{"formula": "Au8Ag3In2", "sg": "Cmmm", "xc": "SevenNet-0 (machine-learned potential)", "unit cell volume [Å³]": 547.0, "number of formula units Z": 2}
{"formula": "Zr8Fe2Al9", "sg": "P-6m2", "xc": "DFT (r2SCAN)", "unit cell volume (Z = 1) [Å³]": 342.4}
{"formula": "CoS", "sg": "P63mc", "xc": "DFT (r2SCAN)", "unit cell volume [Å³]": 71.68, "number of formula units Z": 2}
{"formula": "L12 TaRh3", "xc": "optB88-vdW", "unit cell volume [Å³]": 58.91, "number of atoms in the cell": 4}
{"formula": "NbWPd2", "sg": "Pmmm", "xc": "DFT (PBEsol)", "unit cell volume [Å³]": 61.15, "number of atoms in the cell": 4}
{"formula": "Na2ZnO2", "sg": "Ibam", "xc": "SevenNet-0 (machine-learned potential)", "unit cell volume [Å³]": 276.8, "number of formula units Z": 4}
{"formula": "TlCoGaO4", "sg": "Imma", "xc": "r²SCAN+U", "unit cell volume [Å³]": 335.7, "number of atoms in the cell": 28}
{"formula": "Sr4CuO5", "sg": "Cmcm", "xc": "hybrid DFT (HSE06)", "unit cell volume [Å³]": 643.2, "number of formula units Z": 4, "volume per atom [Å³]": 16.08}
{"formula": "AgZn2GaO4", "sg": "I-42m", "xc": "DFT (r2SCAN)", "unit cell volume [Å³]": 201.9, "number of atoms in the cell": 16, "volume per atom [Å³]": 12.62}
{"formula": "Na5LiO6", "sg": "Cm", "xc": "MACE-MPA-0 (machine-learned potential)", "unit cell volume (Z = 2) [Å³]": 324.9}
{"formula": "Rh2CdIn3", "sg": "Fmmm", "xc": "DFT (r2SCAN)", "unit cell volume (24 atoms) [Å³]": 504.6}
{"formula": "MoVSTe3", "sg": "P3m1", "xc": "PBE+D3(BJ)", "unit cell volume [Å³]": 131.9, "number of formula units Z": 1, "volume per atom [Å³]": 21.98}